First-principles data

Mg$_3$WO$_6$ (magnesium tungsten oxide) [P2$_1$/c], hole-type charge carriers by r2SCAN + spin-orbit coupling => highest power factor over relaxation time (300 K) 15 ×10¹⁰ W/(m K² s), highest power factor over relaxation time (600 K) 25 ×10¹⁰ W/(m K² s), highest power factor over relaxation time (900 K) 28 ×10¹⁰ W/(m K² s)
SrCuScSe2S [Cmcm], holes by HSE06 + spin-orbit coupling => highest power factor over relaxation time (300 K) 5.0 ×10¹⁰ W/(m K² s), highest power factor over relaxation time (600 K) 18 ×10¹⁰ W/(m K² s), highest power factor over relaxation time (900 K) 34 ×10¹⁰ W/(m K² s)
CaZrTeO$_6$ [P-31c], hole-type charge carriers by r2SCAN + spin-orbit coupling (remark: The holes are so heavy that they may hop rather than move in bands, which the calculation assumes) => highest power factor over relaxation time (300 K) 21 ×10¹⁰ W/(m K² s), highest power factor over relaxation time (600 K) 23 ×10¹⁰ W/(m K² s), highest power factor over relaxation time (900 K) 22 ×10¹⁰ W/(m K² s)
Pb2(BO3)Br [P321], electrons by HSE06 + spin-orbit coupling => highest power factor over relaxation time (300 K) 13 ×10¹⁰ W/(m K² s), highest power factor over relaxation time (600 K) 33 ×10¹⁰ W/(m K² s), highest power factor over relaxation time (900 K) 45 ×10¹⁰ W/(m K² s)
SrTeS2 [C2/c], n-type conduction by HSE06 + spin-orbit coupling => highest power factor over relaxation time (300 K) 11 ×10¹⁰ W/(m K² s), highest power factor over relaxation time (600 K) 40 ×10¹⁰ W/(m K² s), highest power factor over relaxation time (900 K) 77 ×10¹⁰ W/(m K² s)
Mg$_2$AuGaSe$_4$ (magnesium gold gallium selenide) [I-42m], hole-type charge carriers by r2SCAN + spin-orbit coupling (remark: The undoped crystal's own electrons and holes change the coefficient by 10 μV/K or more up to 10¹⁸ per cm³ at 900 K, and the second set's often at heavier doping and lower temperature too. Those values hang on the gap, and on giving electrons and holes the same relaxation time. r2SCAN usually makes a gap too narrow. HSE06 gives these bands a gap of 1.85 eV) => highest power factor over relaxation time (300 K) 25 ×10¹⁰ W/(m K² s), highest power factor over relaxation time (600 K) 32 ×10¹⁰ W/(m K² s), highest power factor over relaxation time (900 K) 39 ×10¹⁰ W/(m K² s)
GdFeO3-type BiRhO$_3$, conduction electrons by r2SCAN + spin-orbit coupling (remark: The undoped crystal's own electrons and holes change the coefficient by 10 μV/K or more up to 10¹⁹ per cm³ at 600 K and up to 10²⁰ at 900 K, and the second set's often at heavier doping and lower temperature too. Those values hang on the gap, and on giving electrons and holes the same relaxation time. r2SCAN usually makes a gap too narrow. HSE06 gives these bands a gap of 1.65 eV) => highest power factor over relaxation time (300 K) 11 ×10¹⁰ W/(m K² s), highest power factor over relaxation time (600 K) 37 ×10¹⁰ W/(m K² s), highest power factor over relaxation time (900 K) 60 ×10¹⁰ W/(m K² s)
CaTi(BO3)2 [R-3], holes by r2SCAN + spin-orbit coupling => highest power factor over relaxation time (300 K) 22 ×10¹⁰ W/(m K² s), highest power factor over relaxation time (600 K) 33 ×10¹⁰ W/(m K² s), highest power factor over relaxation time (900 K) 33 ×10¹⁰ W/(m K² s)
BaCa(O2)2 [P-1], electrons by HSE06 + spin-orbit coupling => highest power factor over relaxation time (300 K) 5.1 ×10¹⁰ W/(m K² s), highest power factor over relaxation time (600 K) 16 ×10¹⁰ W/(m K² s), highest power factor over relaxation time (900 K) 31 ×10¹⁰ W/(m K² s)
GaMoO$_4$F [P4/nmm], conduction electrons by HSE06 + spin-orbit coupling => highest power factor over relaxation time (300 K) 12 ×10¹⁰ W/(m K² s), highest power factor over relaxation time (600 K) 25 ×10¹⁰ W/(m K² s), highest power factor over relaxation time (900 K) 36 ×10¹⁰ W/(m K² s)
ordered Mg$_{0.75}$Hg$_{0.25}$Te [P-43m], conduction electrons by HSE06 + spin-orbit coupling => highest power factor over relaxation time (with a coefficient of at least 100 microvolt per K, 300 K) 2.9 ×10¹⁰ W/(m K² s)
Ti$_3$SnO$_8$ (titanium tin oxide) [P2], conduction electrons by r2SCAN + spin-orbit coupling => highest power factor over relaxation time (300 K) 6.2 ×10¹⁰ W/(m K² s), highest power factor over relaxation time (600 K) 16 ×10¹⁰ W/(m K² s), highest power factor over relaxation time (900 K) 25 ×10¹⁰ W/(m K² s)
Bi$_2$MgF$_{12}$ (bismuth magnesium fluoride) [P-1], conduction electrons by r2SCAN + spin-orbit coupling => highest power factor over relaxation time (300 K) 3.8 ×10¹⁰ W/(m K² s), highest power factor over relaxation time (600 K) 9.9 ×10¹⁰ W/(m K² s), highest power factor over relaxation time (900 K) 15 ×10¹⁰ W/(m K² s)
CuScS$_2$ (copper scandium sulfide) [P3m1], hole-type charge carriers by r2SCAN + spin-orbit coupling (remark: The undoped crystal's own electrons and holes change the coefficient by 10 μV/K or more up to 10¹⁸ per cm³ at 900 K, and the second set's often at heavier doping and lower temperature too. Those values hang on the gap, and on giving electrons and holes the same relaxation time. r2SCAN usually makes a gap too narrow. HSE06 gives these bands a gap of 1.89 eV) => highest power factor over relaxation time (300 K) 12 ×10¹⁰ W/(m K² s), highest power factor over relaxation time (600 K) 37 ×10¹⁰ W/(m K² s), highest power factor over relaxation time (900 K) 64 ×10¹⁰ W/(m K² s)
LaGaTeO$_6$ [P-31c], conduction electrons by r2SCAN + spin-orbit coupling => highest power factor over relaxation time (300 K) 3.0 ×10¹⁰ W/(m K² s), highest power factor over relaxation time (600 K) 8.1 ×10¹⁰ W/(m K² s), highest power factor over relaxation time (900 K) 13 ×10¹⁰ W/(m K² s)
ZnBe$_2$Se$_3$ (zinc beryllium selenide) [Cc], conduction electrons by HSE06 + spin-orbit coupling => highest power factor over relaxation time (with a coefficient of at least 100 microvolt per K, 300 K) 7.6 ×10¹⁰ W/(m K² s)
Na2Te [Fm-3m], electrons by r2SCAN + spin-orbit coupling => highest power factor over relaxation time (with a coefficient of at least 100 microvolt per K, 900 K) 9.9 ×10¹⁰ W/(m K² s)
LaAgSnTe$_3$ (lanthanum silver tin telluride) [P2$_1$/m], conduction electrons by r2SCAN + spin-orbit coupling (remark: The undoped crystal's own electrons and holes change the coefficient by 10 μV/K or more up to 10¹⁸ per cm³ at 900 K, and the second set's often at heavier doping and lower temperature too. Those values hang on the gap, and on giving electrons and holes the same relaxation time. r2SCAN usually makes a gap too narrow. HSE06 gives these bands a gap of 1.11 eV) => highest power factor over relaxation time (300 K) 8.4 ×10¹⁰ W/(m K² s), highest power factor over relaxation time (600 K) 17 ×10¹⁰ W/(m K² s), highest power factor over relaxation time (900 K) 22 ×10¹⁰ W/(m K² s)
β-AlF$_3$, conduction electrons by HSE06 + spin-orbit coupling => highest power factor over relaxation time (300 K) 3.2 ×10¹⁰ W/(m K² s), highest power factor over relaxation time (600 K) 8.9 ×10¹⁰ W/(m K² s), highest power factor over relaxation time (900 K) 16 ×10¹⁰ W/(m K² s)
La$_3$MgAlS$_7$ (lanthanum magnesium aluminum sulfide) [P6$_3$], hole-type charge carriers by r2SCAN + spin-orbit coupling => highest power factor over relaxation time (300 K) 6.7 ×10¹⁰ W/(m K² s), highest power factor over relaxation time (600 K) 17 ×10¹⁰ W/(m K² s), highest power factor over relaxation time (900 K) 23 ×10¹⁰ W/(m K² s)
NaCd$_4$P$_3$ (sodium cadmium phosphide) [R-3m], hole-type charge carriers by r2SCAN + spin-orbit coupling (remark: The undoped crystal's own electrons and holes change the coefficient by 10 μV/K or more up to 10¹⁸ per cm³ at 600 K and up to 10¹⁹ at 900 K, and the second set's often at heavier doping and lower temperature too. Those values, of which some even have their sign reversed, hang on the gap, and on giving electrons and holes the same relaxation time. r2SCAN usually makes a gap too narrow. HSE06 gives these bands a gap of 0.65 eV) => highest power factor over relaxation time (with a coefficient of at least 100 microvolt per K, 600 K) 17 ×10¹⁰ W/(m K² s)
Na3As-type Na$_3$P, conduction electrons by r2SCAN + spin-orbit coupling => highest power factor over relaxation time (300 K) 1.5 ×10¹⁰ W/(m K² s), highest power factor over relaxation time (600 K) 4.1 ×10¹⁰ W/(m K² s), highest power factor over relaxation time (900 K) 7.3 ×10¹⁰ W/(m K² s)
Nb-Ir-Sn compound NbIrSn [F-43m], conduction electrons by r2SCAN + spin-orbit coupling (remark: The undoped crystal's own electrons and holes change the coefficient by 10 μV/K or more up to 10¹⁸ per cm³ at 900 K, and the second set's often at heavier doping and lower temperature too. Those values hang on the gap, and on giving electrons and holes the same relaxation time. HSE06 gives these bands a gap of 1.24 eV) => highest power factor over relaxation time (300 K) 7.4 ×10¹⁰ W/(m K² s), highest power factor over relaxation time (600 K) 20 ×10¹⁰ W/(m K² s), highest power factor over relaxation time (900 K) 42 ×10¹⁰ W/(m K² s)
PbZr$_3$O$_4$F$_6$ [Fm-3m], conduction electrons by r2SCAN + spin-orbit coupling => highest power factor over relaxation time (300 K) 14 ×10¹⁰ W/(m K² s), highest power factor over relaxation time (600 K) 21 ×10¹⁰ W/(m K² s), highest power factor over relaxation time (900 K) 21 ×10¹⁰ W/(m K² s)